Simulation summary

compound & symmetry & experiment & functional & remark & ΔH$_f$ [eV atom⁻¹] \\
\hline
CuCN (copper(I) cyanide) & P6mm, No. 183 & CuCN (phase not stated): formation enthalpy 96.2 kJ/mol (298 K) & MS-PBEl & doubtful: it includes the strain energy of another functional's geometry & 0.46 \\
K$_3$CePr$_2$Se$_6$ & C2/m, No. 12 & - & r²SCAN+rVV10 & - & -2.03 \\
MoRh$_5$In$_4$ & P4/mmm, No. 123 & - & r2SCAN & - & -0.39 \\
LaY2Co4Sn2 & C2/m & - & r2SCAN & - & -0.33 \\
In$_4$As$_3$Se & I$\bar{4}$2m, No. 121 & - & r²SCAN+rVV10 & - & -0.33 \\
BaAuGe$_3$ & I4mm, No. 107 & - & HSE06 & doubtful: it includes the strain energy of another functional's geometry & -0.45 \\
LiTaRuSn & F$\bar{4}$3m, No. 216 & - & PBEsol & - & -0.37 \\
RbTlBa2Br6 & R3 & - & r²SCAN-L & - & -2.10 \\